First-principles data

Calculations on GaAlNP (R3m) with DFT-PBE yield a unit cell volume (hexagonal axes) of 191.1 Å³, a number of atoms in the cell of 12 and a volume per atom of 15.92 Å³.

With WC, we obtain for Sr3Zn intermetallic (P4/mmm) a unit cell volume of 149.6 Å³ and a number of formula units Z of 1.

Calculations on CaZnAuAl intermetallic (Cmc21) with DFT (r2SCAN) yield a unit cell volume (Z = 4) of 315.6 Å³ and a volume per atom of 19.73 Å³.

With DFT (r2SCAN), we obtain for Nb4InGaC2 (P-6m2) a unit cell volume of 121.1 Å³ and a number of atoms in the cell of 8.